Compound	Space group	Method	Result
Hf-Rh-Cu compound Hf3Rh2Cu	No. 123	DFT (r2SCAN)	Re(ε) at 633 nm -6.8; imaginary relative permittivity (2nk) at 633 nm 11
Ti-Mo-Rh compound Ti2MoRh9	No. 123	DFT (r2SCAN)	400–700 nm absorption cross section per volume of a sphere in water in the small-particle limit 5.8 μm²/μm³; 700–1350 nm absorption cross section per volume of a sphere in water in the small-particle limit 2.4 μm²/μm³